Calculated properties

## CaYRh2 in P4/mmm
r2SCAN results
reflectivity (450 nm): 35 %
reflectivity (550 nm): 50 %
reflectivity (633 nm): 57 %
reflectivity (650 nm): 59 %

## LiAlMo2O8 in P-1
r2SCAN results
stiffness coefficient c11: 175 GPa
stiffness coefficient c12: 58.5 GPa
stiffness coefficient c13: 41.1 GPa
stiffness coefficient c22: 175 GPa
stiffness coefficient c23: 52.4 GPa
stiffness coefficient c33: 86.1 GPa

## ZnIn2SnAs4 in I-42m
HSE06 with spin-orbit coupling results
calculated energy band gap: 0.43 eV

## K3VO8 in I-42m
r²SCAN+D3(BJ) results
mean electronic dielectric constant ε∞: 2.841
direction-averaged n(0): 1.686

## C26H30Cu2N4O10 in P-1
r²SCAN+rVV10 results
mean atoms-in-molecules (AIM) basin volume for N: 13.7 Å³
mean atoms-in-molecules (AIM) basin volume for H: 6.1 Å³
mean atoms-in-molecules (AIM) basin volume for Cu: 9.3 Å³
mean atoms-in-molecules (AIM) basin volume for C: 8.5 Å³
mean atoms-in-molecules (AIM) basin volume for O: 15.5 Å³

## SrPtSn3 in I4mm
r2SCAN results
compression modulus: 70 GPa

## SiAsTe3 in R-3
r²SCAN+rVV10 shifted to the HSE06 gap results
RI at 589 nm (polarization ⊥ c): 5.19
real part of the refractive index for E ∥ c at 589 nm: 5.63

## Zr3BN in R-3
PBEsol results
formation enthalpy: -0.96 eV per atom

## fluorite-type CoF2
HSE06 results
calculated smallest valence-to-conduction band separation at the same k-point: 5.78 eV

## C8H8Br2F2 in P21/c
r²SCAN+rVV10 results
electron effective mass m*: 2.70 m0

## HfTa2NbC4 in Pmm2
PBEsol results
min. optical phonon freq. at Γ (imag. as negative): 106.7 cm^-1
e-ph coupling constant: 0.686
electronic MFP λe (T = 300 K): 4.811 nm

## FeCoPdPt in I-4m2
r2SCAN results
shortest Co–Pd distance: 2.66 Å
shortest Fe–Pd distance: 2.66 Å
shortest Fe–Pt distance: 2.66 Å